Simulation summary

* tetragonal AuCd2InSe4 (space group I-42m): r2SCAN unit cell volume (Z = 2) 451.4 Å³, volume per atom 28.21 Å³